Computed values

According to r2SCAN+rVV10, a (100)-oriented cubic ordered Hg₀.₂₅Cd₀.₇₅Se surface (space group No. 215) (terminated by Cd (out of HgCd) over 2 Se, from the bulk band edges) has a surface electron affinity (EA) of 5.0 eV.
According to DFT-HSE06, a (110)-oriented tetragonal Sr₂CaBN₃ surface (space group No. 123) (terminated by Sr₂CaBN₃ over Sr₂CaBN₃, from the bulk band edges) has a surface electron affinity (EA) of 0.9 eV.
According to DFT-r2SCAN, a (110)-oriented rock salt burnt lime surface (terminated by CaO over CaO, from the bulk band edges) has a surface electron affinity (EA) of 0.2 eV. As measured, CaO (Fm-3m) has a surface electron affinity of 1 eV.
According to DFT-HSE06, a (331)-oriented cubic TaRhSn surface (space group No. 216) (terminated by Sn over Rh, from the bulk band edges) has a surface electron affinity (EA) of 3.3 eV.
At the DFT-HSE06 level, a (001)-oriented triclinic bismuth octaborate surface (space group No. 2) (terminated by O over BiB₂O₂, from the bulk band edges) shows a surface electron affinity (EA) of 0.1 eV.
At the DFT-r2SCAN level, a (001)-oriented orthorhombic Pb₆CdTeO₁₀ surface (space group No. 20) (terminated by a half-occupied layer of O over O and PbTe, from the bulk band edges) shows a surface electron affinity (EA) of 3.9 eV.
According to r2SCAN+U, a (311)-oriented cubic Sr₂MnZrO₆ surface (space group No. 225) (terminated by O (out of SrO₃) over Mn, SrO₃ and Zr, from the bulk band edges) has a surface electron affinity (EA) of 3.9 eV.
According to EV93, the (110) surface of BaCa3Se4 (space group P4/mmm) (15.3 Å film) has a surface electron affinity (EA) of 1.7 eV.
At the DFT-r2SCAN level, the (100) surface of KNOF2 (space group Pnma) (ending in 2 F over K, from the bulk band edges) shows a surface electron affinity (EA) of 3.7 eV.
According to r2SCAN+U, a (011̄5)-oriented rhombohedral Ca₄MnF₁₀ surface (space group No. 166) (terminated by 5 F over Ca₄Mn, from the bulk band edges) has a surface electron affinity (EA) of 1.3 eV.
At the DFT-HSE06 level, a (010)-oriented triclinic CaB₃O₃(OH)₅·H₂O surface (space group No. 2) (terminated by H over O₂H, from the bulk band edges) shows a surface electron affinity (EA) of 0.6 eV.
At the r2SCAN+rVV10 level, the (100) surface of MgCd3Se4 (space group P-43m) (ending in half a plane of Cd over 2 Se, from the bulk band edges) shows a surface electron affinity (EA) of 4.4 eV.
According to SOGGA, a 2D form of triclinic HMnCl₃ (space group No. 2) (2 layers) (remark: not the ground state) has a surface electron affinity (EA) of 4.2 eV.
According to DFT-r2SCAN, a (010)-oriented orthorhombic barium gallate surface (space group No. 36) (terminated by Ba over BaO₂, from the bulk band edges) has a surface electron affinity (EA) of 0.9 eV.
According to HISS, a substitutional Lu impurity at the Ca site in a sheet of CaFAt (1 in 8) (remark: doubtful) has an electron affinity (EA) of 2.2 eV.
At the DFT-HSE06 level, a (100)-oriented monoclinic Ba₂Cu₂Cd₂S₅ surface (space group No. 12) (terminated by Ba over S, from the bulk band edges) shows a surface electron affinity (EA) of 2.2 eV.
At the DFT-r2SCAN level, a (101)-oriented tetragonal BaMg₂OsH₈ surface (space group No. 131) (terminated by a half-occupied layer of H over H, from the bulk band edges) shows a surface electron affinity (EA) of 2.8 eV.
According to DFT-HSE06, the (100) surface of C3H4KN7O (space group P21) (ending in half a plane of N over N, K, half a plane of N and N, from the bulk band edges) has a surface electron affinity (EA) of 1.2 eV.
At the DFT-HSE06 level, a (111)-oriented orthorhombic barium trisulfide surface (space group No. 18) (terminated by S over BaS, from the bulk band edges) shows a surface electron affinity (EA) of 3.1 eV.
According to DFT-r2SCAN, the (010) surface of Ca2PtO4 (space group Pbam) (ending in Ca over O, from the bulk band edges) has a surface electron affinity (EA) of 2.5 eV.
At the DFT-r2SCAN level, a (110)-oriented monoclinic CsNaMgO₂ surface (space group No. 15) (10.0 Å film) shows a surface electron affinity (EA) of 0.5 eV.
At the DFT-HSE06 level, the (100) surface of K4SrU3O12 (space group Im-3m) (ending in O over SrU3O8, from the bulk band edges) shows a surface electron affinity (EA) of 2.4 eV.
At the r2SCAN+rVV10 level, a (011)-oriented orthorhombic AgInSeS surface (space group No. 24) (terminated by S over In, from the bulk band edges) shows a surface electron affinity (EA) of 5.3 eV.
At the DFT-HSE06 level, a (103)-oriented β-BaVSi₂O₇ surface (terminated by O over O, O and BaSiO, from the bulk band edges) shows a surface electron affinity (EA) of 3.2 eV.